{"formula": "HfIn3N4", "sg": "Pm-3m", "case": "ε_biax = +0.8% in the (110) plane", "xc": "MACE-MPA-0 (machine-learned potential)", "strain energy per atom [meV per atom]": 1.377, "mean in-plane normal stress in the tension-positive convention [GPa]": 2.117}
{"formula": "Ag3CuRu2", "sg": "Amm2", "case": "ε_biax = -0.75% in the (001) plane", "xc": "CHGNet 0.3.0 (machine-learned potential)", "strain energy per atom [meV per atom]": 1.108, "mean in-plane normal stress in the tension-positive convention [GPa]": -1.474}